compound, symmetry, method, result
ordered In0.5Al1.5O3, Cm, PBE, unit-cell volume 214.0 Å³; number of atoms in the cell 20; volume per atom 10.70 Å³
Zn3In2S6, P3m1, r2SCAN+D4, unit cell volume (Z = 1) 234.6 Å³
SrNbSe3, Pm-3m, rSCAN, unit cell volume 130.9 Å³; number of formula units Z 1
Y2AuZn3, P4mm, r2SCAN, volume of the unit cell (6 atoms) 119.6 Å³
Rb2Pt4Se3S3, P1, PET-OMat-S+D3(BJ) (machine-learned potential), volume of the conventional unit cell 297.4 Å³; number of formula units Z 1
HfPb2GeO8, Pmmm, r2SCAN+rVV10, unit cell volume (12 atoms) 149.0 Å³
In3AsSb2, P-3m1, PBEsol, cell volume V (12 atoms) 310.1 Å³
Sc2NiAl8, P4/mmm, HSE06, cell volume 181.2 Å³; number of formula units Z 1
Ta3Co3Al2, R32, N12, "conventional cell volume (hexagonal axes, 24 atoms) 335.6 Å³"
CsFeBP2O8(OH), P2_1/c, r2SCAN+U, unit-cell volume 780.0 Å³; number of atoms in the cell 60
rock-salt ThC, Fm-3m, optB88-vdW, unit cell volume (Z = 4) 153.7 Å³
TiW2Mo2C5, P3m1, SCAN, volume of the conventional unit cell (10 atoms) 103.8 Å³